SrCu2Al3 (space group Cmcm) | r²SCAN (remark: metallic, and in good metals electrons carry most of the heat) | bulk/shear modulus ratio 1.42 | speed of longitudinal sound waves 5.79 km/s | shear sound velocity 3.49 km/s | mean sound speed 3.86 km/s | Debye temperature θD 436 K | minimum lattice thermal conductivity 1.0 W m⁻¹ K⁻¹
K2UPuS6 (space group P2_1/c) | r2SCAN+rVV10 | absolute local spin moment on Pu including SOC 3.73 Bohr magnetons | net μ_spin (SOC) 3.82 μB per formula unit
monoclinic zirconium dioxide (space group P2_1/c), Sr_Zr-Ta_Zr associate | HSE06 | net spin moment at charge -1 0 Bohr magnetons | net spin moment at charge -2 1 Bohr magnetons
bilayer ThNI | r2SCAN+rVV10 | reversible work of separation per unit interface area 0.275 J/m2 | tangential stiffness 17.7 GPa/nm | vertical distance between the layers' facing surface atoms 3.062 Å
KVS2 (space group C2/c) | r2SCAN+rVV10 | energy above hull (E_hull) 91 meV atom⁻¹ | cohesive energy Ec 4.28 eV atom⁻¹ | volumetric mass density 2.52 g/cm³
CrPd9Au2 (space group I4/mmm) | GGA-PBEsol (remark: doubtful) | magnetic moment per atom 0.24 μB per atom
tetragonal lanthanum vanadate, Vac_O center | HSE06 (remark: further charges may be stable) | charge-state transition level (+1/0) referenced to the VBM 3.61 eV | charge-state transition level (+1/0) under the CBM 0.97 eV
CaCuAs (space group P6_3/mmc) | r2SCAN shifted to the HSE06 gap | ordinary-ray index of refraction at a wavelength of 589 nm 4.70 | c-axis refractive index at 589 nm 4.59
InPS4 (space group P-42c) | r2SCAN+rVV10 | ab-plane hole mass 2.6 m_e | m*h,∥c 2.4 m_e
Cd4TeSe3 (space group P-43m), Te_Cd center | HSE06 | charge-state transition level (+2/+1) referenced to the VBM 0.46 eV | charge-state transition level (+2/+1) under the CBM 0.96 eV | charge-state transition level (+1/0) referenced to the VBM 0.64 eV | charge-state transition level (+1/0) under the CBM 0.78 eV
PtAgAu3 (space group C2/c) | r²SCAN | DOS(EF) (with SOC) 0.32 per eV per atom
Au2HgSiS2Se2 (space group Fmm2) | GGA-PBEsol | enthalpy of formation -0.16 eV atom⁻¹